DFT results

In31SnN32 (space group No. 221); r²SCANh; magnetic moment per formula unit: 0.00 μB
LuUAs2 (space group R-3m); r²SCAN; net magnetic moment: 0.00 μB/formula unit
PdHfTi2S6 (space group No. 149); r²SCAN; total spin moment: 0.00 μB per formula unit
isoferroplatinum (FePt3); DFT-LDA (remark: not the ground state); net magnetic moment: 3.91 μB per formula unit
K2NbO3Cl (space group No. 107); r²SCAN; total magnetic moment: 0.00 μB/formula unit
Z phase (CrTaN); GGA-PBE; net moment per formula unit: 0.00 μB
MnAlF5 (space group No. 63); r²SCAN; total magnetization per formula unit: 0.00 μ_B
MgVO3 (space group Cmcm); HSE12s (remark: other calculations of this phase find no net moment); net moment per formula unit: 1.0 μB